{"formula": "monoclinic Sr₂CuSn₃", "sg": "Cm", "xc": "r2SCAN meta-GGA", "average volume per atom [A^3/atom]": 28}
{"formula": "monoclinic VPt₈Ga₂", "sg": "C2/m", "xc": "r2SCAN meta-GGA", "3d orbital population per V atom (occupied states)": 3.7, "normalized first moment of the occupied V 3d projected density of states about EF [eV]": -2.25, "5d orbital population per Pt atom (occupied states)": 9.0, "normalized first moment of the occupied Pt 5d projected density of states about EF [eV]": -3.53, "4s orbital population per Ga atom (occupied states)": 1.1, "normalized first moment of the occupied Ga 4s projected density of states about EF [eV]": -7.77}
{"formula": "hexagonal Hf₂Ta₂Al₃", "sg": "P6/mmm", "case": "(101̄0)-oriented surface, a half-occupied layer of Hf termination above Ta₂Al", "xc": "r2SCAN meta-GGA", "E_vac − EF [eV]": 3.7}
{"formula": "Hf2S", "sg": "P63/mmc", "xc": "r2SCAN meta-GGA", "softest optical mode frequency at q = 0 (negative if unstable) [cm-1]": 78.99}